DFT (r2SCAN) run on orthorhombic MgBaF4 (space group Cmc21) finished: energy above the hull (EAH) = 4 meV atom⁻¹, cohesive energy = 5.23 eV atom⁻¹, ρ_calc = 4.54 g/cm3 [observed: density 4.539 g/cm³ (orthorhombic, 293 K, X-ray density)]
r2SCAN+rVV10 run on formicaite (C2H2CaO4) finished: energy above the hull (EAH) = 147 meV atom⁻¹, cohesive energy = 5.34 eV atom⁻¹, ρ_calc = 2.10 g/cm3